* SrZnGa3 [I4mm]: r²SCAN energy above the convex hull 4 meV per atom, cohesive energy E<sub>c</sub> 2.81 eV per atom, N(E<sub>F</sub>) 0.30 per eV per atom, band-structure Sommerfeld coefficient γ<sub>band</sub> 3.50 mJ/(mol K²), density 5.89 g/cc
* BaIr<sub>2</sub>Sn<sub>2</sub> [I4/mmm, #139]: r²SCAN energy above the convex hull 27 meV per atom, cohesive energy E<sub>c</sub> 5.03 eV per atom, N(E<sub>F</sub>) 0.27 per eV per atom, band-structure Sommerfeld coefficient γ<sub>band</sub> 3.15 mJ/(mol K²), density 10.48 g/cc, formation energy with SOC -0.452 eV per atom
* Rb<sub>2</sub>Zn<sub>3</sub>BeF<sub>12</sub> [R-3m, #166]: r²SCAN energy above the convex hull 59 meV per atom, cohesive energy E<sub>c</sub> 3.67 eV per atom, N(E<sub>F</sub>) 0.26 per eV per atom, band-structure Sommerfeld coefficient γ<sub>band</sub> 11.2 mJ/(mol K²), density 4.09 g/cc
* Li<sub>2</sub>PtP [R3m, #160]: r²SCAN energy above the convex hull 0.0 meV per atom, cohesive energy E<sub>c</sub> 3.87 eV per atom, N(E<sub>F</sub>) 0.27 per eV per atom, band-structure Sommerfeld coefficient γ<sub>band</sub> 2.60 mJ/(mol K²), density 6.79 g/cc, formation energy with SOC -0.799 eV per atom
* Mg2WCo5B2 [P4/mbm]: r²SCAN energy above the convex hull 110 meV per atom, cohesive energy E<sub>c</sub> 4.81 eV per atom, N(E<sub>F</sub>) 0.45 per eV per atom, band-structure Sommerfeld coefficient γ<sub>band</sub> 10.7 mJ/(mol K²), density 8.25 g/cc, formation energy with SOC -0.064 eV per atom
* Hf<sub>2</sub>ZnGa [P4/mmm, #123]: r²SCAN energy above the convex hull 101 meV per atom, cohesive energy E<sub>c</sub> 4.60 eV per atom, N(E<sub>F</sub>) 0.63 per eV per atom, band-structure Sommerfeld coefficient γ<sub>band</sub> 5.96 mJ/(mol K²), density 11.44 g/cc, formation energy with SOC -0.337 eV per atom
* CeZnGa [P6<sub>3</sub>/mmc, #194]: r²SCAN energy above the convex hull 18 meV per atom, cohesive energy E<sub>c</sub> 3.32 eV per atom, N(E<sub>F</sub>) 0.32 per eV per atom, band-structure Sommerfeld coefficient γ<sub>band</sub> 2.25 mJ/(mol K²), density 6.88 g/cc
* LaPdAu<sub>4</sub> [P-6m2, #187]: r²SCAN energy above the convex hull 60 meV per atom, cohesive energy E<sub>c</sub> 4.19 eV per atom, N(E<sub>F</sub>) 0.44 per eV per atom, band-structure Sommerfeld coefficient γ<sub>band</sub> 6.30 mJ/(mol K²), density 13.97 g/cc, formation energy with SOC -0.586 eV per atom